Simulation summary

When ZnLuPO (R-3m) (+1.2% uniaxial strain parallel to [0001]) is calculated with HSE, the calculated band-gap energy is 1.7 eV.
When CaHgSiO₄·H₂O (Cc) is calculated with r²SCAN, the calculated band-gap energy is 2.7 eV.
When chalcopyrite ZnGeSb2 (I-42d) is calculated with r²SCAN+D4 (remark: without spin-orbit coupling), the calculated band-gap energy is 0.2 eV.
When Ac₂AsSe (Fd-3m) is calculated with r²SCAN, the calculated band-gap energy is 0.0 eV.
We ran HSE on ordered NpBr₀.₅Cl₂.₅ (Pm) and found that its calculated band-gap energy is 3.7 eV.
When NiSrTeO₆ (P312) is calculated with DD-RSH-CAM with spin-orbit coupling, the calculated band-gap energy is 4.8 eV.
When wadeite-type HfK₂Si₃O₉ is calculated with HSE, the calculated band-gap energy is 6.7 eV.
When PbFeBa₂S₆ (P4/mmm) is calculated with HSE, the calculated band-gap energy is 0.0 eV.